{"formula": "SrGeO₃", "sg": "C2/c", "xc": "r²SCAN", "vib. entropy (50 K) [J/(mol K)]": 11.0, "vib. entropy (100 K) [J/(mol K)]": 34.0, "vib. entropy (200 K) [J/(mol K)]": 78.5, "vib. entropy (298 K) [J/(mol K)]": 113.5, "vib. entropy (600 K) [J/(mol K)]": 188.5, "vib. entropy (1000 K) [J/(mol K)]": 249.0}
{"formula": "BaGa₂Se₄", "sg": "Cccm", "xc": "r²SCAN+rVV10", "isochoric heat capacity CV at T = 50 K [J/(mol K)]": 69.3, "isochoric heat capacity CV at T = 100 K [J/(mol K)]": 121.8, "isochoric heat capacity CV at T = 200 K [J/(mol K)]": 156.8, "isochoric heat capacity CV at T = 298 K [J/(mol K)]": 165.9, "isochoric heat capacity CV at T = 600 K [J/(mol K)]": 172.2, "isochoric heat capacity CV at T = 1000 K [J/(mol K)]": 173.6}
{"formula": "V₂AlN", "sg": "R3̄m", "case": "(112̄0) slab, 5.7-Å-thick slab", "xc": "PBEsol+DMFT", "electronic specific-heat coefficient γ [mJ/(mol K²)]": 10.652}
{"formula": "HfGaAl₂", "sg": "I4/mmm", "xc": "r²SCAN", "energy above the hull (EAH) [meV/atom]": 0.0, "E_coh per atom [eV atom⁻¹]": 4.55, "N(EF) [per eV per atom]": 0.27, "unrenormalised electronic heat capacity coefficient [mJ/(mol K²)]": 2.52, "ρ [g/cm3]": 7.38, "formation energy E_f calculated with spin–orbit coupling (SOC) [eV atom⁻¹]": -0.451}
{"formula": "Na₂IrN", "sg": "P3̄m1", "xc": "r²SCAN", "energy above the hull (EAH) [meV/atom]": 0.0, "E_coh per atom [eV atom⁻¹]": 3.72, "N(EF) [per eV per atom]": 0.18, "unrenormalised electronic heat capacity coefficient [mJ/(mol K²)]": 1.68, "ρ [g/cm3]": 5.96, "formation energy E_f calculated with spin–orbit coupling (SOC) [eV atom⁻¹]": -0.189}
{"formula": "AgAlGeS₄", "sg": "I4̄", "xc": "r²SCAN", "vib. entropy (50 K) [J/(mol K)]": 28.7, "vib. entropy (100 K) [J/(mol K)]": 73.5, "vib. entropy (200 K) [J/(mol K)]": 150.5, "vib. entropy (298 K) [J/(mol K)]": 208.6, "vib. entropy (600 K) [J/(mol K)]": 322.0, "vib. entropy (1000 K) [J/(mol K)]": 408.8}
{"formula": "CoAg₂Al₂", "sg": "R3m", "case": "(112̄0) slab, 4.2-Å-thick slab", "xc": "PBEsol+DMFT", "electronic specific-heat coefficient γ [mJ/(mol K²)]": 57.20}
{"formula": "CrPd12Ga3", "sg": "P4/mmm", "xc": "r²SCAN", "energy above the hull (EAH) [meV/atom]": 40, "E_coh per atom [eV atom⁻¹]": 4.20, "N(EF) [per eV per atom]": 0.79, "unrenormalised electronic heat capacity coefficient [mJ/(mol K²)]": 29.6, "ρ [g/cm3]": 10.88}
{"formula": "Sc5CuAg4", "sg": "P4/mmm", "xc": "r²SCAN", "energy above the hull (EAH) [meV/atom]": 4, "E_coh per atom [eV atom⁻¹]": 3.81, "N(EF) [per eV per atom]": 0.68, "unrenormalised electronic heat capacity coefficient [mJ/(mol K²)]": 16.0, "ρ [g/cm3]": 6.19}
{"formula": "Cr2WF8", "sg": "P-1", "xc": "r²SCAN+U", "vib. entropy (50 K) [J/(mol K)]": 25, "vib. entropy (100 K) [J/(mol K)]": 82, "vib. entropy (200 K) [J/(mol K)]": 192, "vib. entropy (298 K) [J/(mol K)]": 279, "vib. entropy (600 K) [J/(mol K)]": 453, "vib. entropy (1000 K) [J/(mol K)]": 590}
{"formula": "FeRh₂Cu₂", "sg": "R3̄m", "xc": "r²SCAN", "energy above the hull (EAH) [meV/atom]": 98, "E_coh per atom [eV atom⁻¹]": 4.68, "N(EF) [per eV per atom]": 0.59, "unrenormalised electronic heat capacity coefficient [mJ/(mol K²)]": 6.90, "ρ [g/cm3]": 10.11}
{"formula": "Y₃Ru₂In", "sg": "P4/mmm", "xc": "PBEsol+DMFT", "electronic specific-heat coefficient γ [mJ/(mol K²)]": 8.844}
{"formula": "ScMnGe", "sg": "P-62m", "xc": "r²SCAN", "vib. entropy (50 K) [J/(mol K)]": 5.7, "vib. entropy (100 K) [J/(mol K)]": 25.8, "vib. entropy (200 K) [J/(mol K)]": 64.2, "vib. entropy (298 K) [J/(mol K)]": 91.2, "vib. entropy (600 K) [J/(mol K)]": 141.6, "vib. entropy (1000 K) [J/(mol K)]": 179.4}
{"formula": "Hf2Pt2Co2ZnGa", "sg": "P-4m2", "case": "+0.75% uniaxial strain along [110]", "xc": "PBEsol+DMFT", "electronic specific-heat coefficient γ [mJ/(mol K²)]": 49.392}
{"formula": "SrSbO2F", "sg": "P21/m", "xc": "r²SCAN", "vib. entropy (50 K) [J/(mol K)]": 15.5, "vib. entropy (100 K) [J/(mol K)]": 44.0, "vib. entropy (200 K) [J/(mol K)]": 96.0, "vib. entropy (298 K) [J/(mol K)]": 135.5, "vib. entropy (600 K) [J/(mol K)]": 214.5, "vib. entropy (1000 K) [J/(mol K)]": 276.5}
{"formula": "Zr₄Pt₂N", "sg": "Fd3̄m", "case": "element: Pt", "xc": "PBEsol, harmonic, at constant volume", "vibrational heat capacity at 298 K from PBEsol harmonic phonon calculations [J/(mol K)]": 159.6}
{"formula": "Sc₃HfNi₈", "sg": "R3m", "xc": "r²SCAN", "energy above the hull (EAH) [meV/atom]": 11, "E_coh per atom [eV atom⁻¹]": 5.12, "N(EF) [per eV per atom]": 0.78, "unrenormalised electronic heat capacity coefficient [mJ/(mol K²)]": 22.1, "ρ [g/cm3]": 8.09, "formation energy E_f calculated with spin–orbit coupling (SOC) [eV atom⁻¹]": -0.481}
{"formula": "Zr₃InN", "sg": "P1̄", "xc": "r²SCAN", "energy above the hull (EAH) [meV/atom]": 103, "E_coh per atom [eV atom⁻¹]": 5.81, "N(EF) [per eV per atom]": 0.47, "unrenormalised electronic heat capacity coefficient [mJ/(mol K²)]": 5.50, "ρ [g/cm3]": 7.17}
{"formula": "YNiHfN₃", "sg": "Pnma", "xc": "PET-MAD, harmonic, at constant volume, on a structure that the potential relaxed and DFT didn't", "lattice specific heat Cv at 298 K (harmonic phonons, ML potential) [J/(mol K)]": 115.8}
{"formula": "Y₃Fe₂Au", "sg": "P4/mmm", "xc": "PBEsol+DMFT", "remark": "doubtful: the cell's symmetry or starting geometry may have kept it from a lower structure", "electronic specific-heat coefficient γ [mJ/(mol K²)]": 109.92}
{"formula": "a-Si₀.₈₅₇C₀.₁₄₃:H (30 at.% H, 1.992 g/cc)", "xc": "r²SCAN+rVV10", "remark": "a learned potential made the glass; the alloy has partly unmixed", "vibrational entropy at 300 K [k_B per atom]": 1.92, "zero-point energy [meV/atom]": 128}
{"formula": "InTi₃S₆", "sg": "R3̄", "xc": "r²SCAN", "energy above the hull (EAH) [meV/atom]": 38, "E_coh per atom [eV atom⁻¹]": 4.80, "N(EF) [per eV per atom]": 0.38, "unrenormalised electronic heat capacity coefficient [mJ/(mol K²)]": 9.1, "ρ [g/cm3]": 3.22}
{"formula": "TaNi₄P₂", "sg": "P4₂/mnm", "case": "(001) slab, 7.0-Å-thick slab", "xc": "PBEsol+DMFT", "electronic specific-heat coefficient γ [mJ/(mol K²)]": 15.512}
{"formula": "Au₂Ga₃", "sg": "P3̄m1", "xc": "r²SCAN", "energy above the hull (EAH) [meV/atom]": 90, "E_coh per atom [eV atom⁻¹]": 3.20, "N(EF) [per eV per atom]": 0.33, "unrenormalised electronic heat capacity coefficient [mJ/(mol K²)]": 3.95, "ρ [g/cm3]": 10.56, "formation energy E_f calculated with spin–orbit coupling (SOC) [eV atom⁻¹]": -0.150}